Ga3AuZr2 (Fmmm, orthorhombic) / r²SCAN / ħω_p: 2.81 eV / root-mean-square Fermi velocity: 4.01 ×10⁵ m/s / bulk resistivity × electron mean free path: 27.5 ×10⁻¹⁶ Ω m² / minimum plasma energy ħω_p: 2.01 eV / max. plasma freq.: 3.72 eV / resistivity scaling figure of merit ρλ for the best axis: 17.4 ×10⁻¹⁶ Ω m²